DFT results

Q: What does r2SCAN meta-GGA give for monoclinic ordered CuGaSe1.5S0.5 (space group #5) (remark: signs depend on the cell's orientation)?
A: The ions' part of the Pockels coefficient (r43) is -0.43 pm/V, the ions' part of the Pockels coefficient (r32) is -0.43 pm/V, the ions' part of the Pockels coefficient (r63) is -0.52 pm/V, the ions' part of the Pockels coefficient (r12) is 0.62 pm/V, the ions' part of the Pockels coefficient (r52) is -0.36 pm/V and the ions' part of the Pockels coefficient (r41) is -0.32 pm/V.

Q: What does r2SCAN meta-GGA give for SrHfGe2O7 (space group C2) (remark: signs depend on the cell's orientation)?
A: The ions' part of the Pockels coefficient (r43) is -1.89 pm/V, the ions' part of the Pockels coefficient (r32) is -1.52 pm/V, the ions' part of the Pockels coefficient (r41) is 1.23 pm/V, the ions' part of the Pockels coefficient (r52) is 0.60 pm/V, the ions' part of the Pockels coefficient (r61) is 0.57 pm/V and the ions' part of the Pockels coefficient (r22) is -0.51 pm/V.

Q: What does r2SCAN meta-GGA give for cubic BiRhS (space group #198) (remark: signs depend on the cell's orientation)?
A: The ions' part of the Pockels coefficient (r41) is 0.29 pm/V.

Q: What does r2SCAN and r2SCAN+rVV10 give for trigonal YCuTe2 (space group #156) (remark: signs depend on the cell's orientation)?
A: The ions' part of the Pockels coefficient (r22) is -0.60 pm/V, the ions' part of the Pockels coefficient (r33) is 0.25 pm/V, the ions' part of the Pockels coefficient (r51) is 1.15 pm/V and the ions' part of the Pockels coefficient (r13) is 0.03 pm/V.

Q: What does r2SCAN and r2SCAN+rVV10 give for monoclinic ordered Sn0.25Ge0.75Se (space group #6) (remark: signs depend on the cell's orientation)?
A: The ions' part of the Pockels coefficient (r33) is 3.83 pm/V, the ions' part of the Pockels coefficient (r11) is 2.48 pm/V, the ions' part of the Pockels coefficient (r51) is 0.37 pm/V, the ions' part of the Pockels coefficient (r13) is 0.37 pm/V, the ions' part of the Pockels coefficient (r62) is 0.81 pm/V and the ions' part of the Pockels coefficient (r53) is 0.37 pm/V.